{"compound": "BaPdO3", "space_group": "P63mc", "method": "r2SCAN", "spontaneous electric polarisation (Ps) [μC/cm²]": 29.4, "switching energy barrier ΔE (upper limit) [meV atom⁻¹]": 9.0, "upper bound on the polar well depth [meV atom⁻¹]": 9.0, "upper bound on the ideal switching field [MV/cm]": 5.0, "nonpolar reference energy per atom above the polar state [meV atom⁻¹]": 9.0}
{"compound": "Sr9Ni7O21", "space_group": "P1", "method": "r²SCAN+U", "spontaneous electric polarisation (Ps) [μC/cm²]": 5.3}
{"compound": "AgNO3", "space_group": "R3c", "method": "r2SCAN", "spontaneous electric polarisation (Ps) [μC/cm²]": 11.7, "switching energy barrier ΔE (upper limit) [meV atom⁻¹]": 3.5, "upper bound on the polar well depth [meV atom⁻¹]": 3.5, "upper bound on the ideal switching field [MV/cm]": 6.2, "nonpolar reference energy per atom above the polar state [meV atom⁻¹]": 3.5}
{"compound": "Ca2MgAsP", "space_group": "Cmc2_1", "method": "r2SCAN", "spontaneous electric polarisation (Ps) [μC/cm²]": 15.3, "switching energy barrier ΔE (upper limit) [meV atom⁻¹]": 76.3, "upper bound on the polar well depth [meV atom⁻¹]": 76.3, "upper bound on the ideal switching field [MV/cm]": 57.3, "nonpolar reference energy per atom above the polar state [meV atom⁻¹]": 76.3}
{"compound": "CuP3O9", "space_group": "Cc", "method": "r2SCAN", "spontaneous electric polarisation (Ps) [μC/cm²]": 0.6, "switching energy barrier ΔE (upper limit) [meV atom⁻¹]": 2.3, "upper bound on the polar well depth [meV atom⁻¹]": 2.3, "nonpolar reference energy per atom above the polar state [meV atom⁻¹]": 2.3}
{"compound": "ordered BaHf0.125Ti0.875O3", "space_group": "I4mm", "method": "r2SCAN", "spontaneous electric polarisation (Ps) [μC/cm²]": 33.1, "switching energy barrier ΔE (upper limit) [meV atom⁻¹]": 4.9, "upper bound on the polar well depth [meV atom⁻¹]": 4.9, "upper bound on the ideal switching field [MV/cm]": 2.8, "nonpolar reference energy per atom above the polar state [meV atom⁻¹]": 4.9}
{"compound": "Ba5Ta2O10", "space_group": "Cmc2_1", "method": "r2SCAN", "spontaneous electric polarisation (Ps) [μC/cm²]": 2.0, "switching energy barrier ΔE (upper limit) [meV atom⁻¹]": 11.9, "upper bound on the polar well depth [meV atom⁻¹]": 11.9, "upper bound on the ideal switching field [MV/cm]": 88.5, "nonpolar reference energy per atom above the polar state [meV atom⁻¹]": 11.9}
{"compound": "Y2ScVO6", "space_group": "R3", "method": "r²SCAN+U", "spontaneous electric polarisation (Ps) [μC/cm²]": 67.2, "switching energy barrier ΔE (upper limit) [meV atom⁻¹]": 40.3}
{"compound": "Bi4MnFe3O12", "space_group": "P1", "method": "r²SCAN+U", "spontaneous electric polarisation (Ps) [μC/cm²]": 101, "switching energy barrier ΔE (upper limit) [meV atom⁻¹]": 46.5}